{"formula": "InTi3N2", "sg": "P6_3/mmc", "xc": "r²SCAN", "conventional cell volume [Å³]": 152.0, "number of atoms in the cell": 12, "volume per atom [Å³]": 12.67}
{"formula": "Na4CuPdF8", "sg": "P-1", "xc": "GGA-PBEsol", "unit cell volume (Z = 1) [Å³]": 179.2, "volume per atom [Å³]": 12.80}